Computed values

Crystal & Space group & Case & Method & Hole effective mass mh* harmonically averaged over directions [mₑ] \\
\hline
rhombohedral Cd1 S6 Zn5 & R3, no. 146 & +1.5% uniaxial strain along [11-20] & SOGGA & 0.420 \\